DFT results

Q: What does PET-OMAD-S (machine-learned potential) give for SiIn [I-4m2, #119]?
A: The cell volume (4 atoms) is 83.00 Å³ and the volume per atom is 20.75 Å³.

Task: estimate the PBE+D3(BJ) result for LaLiPCl [R3m, #160].
Answer: unit cell volume (hexagonal axes, Z = 3) 285.8 Å³

Task: estimate the PBEsol result for the barium cobalt fluoride Ba2CoF6 [I4/mmm, #139].
Answer: cell volume 263.7 Å³ and number of formula units Z 2

Q: What does PET-OMAD-S+D3(BJ) (machine-learned potential) give for BST 50/50 (BaSrTi2O6) [I4mm, #107]?
A: The volume of the conventional unit cell (20 atoms) is 238.9 Å³ and the volume per atom is 11.95 Å³.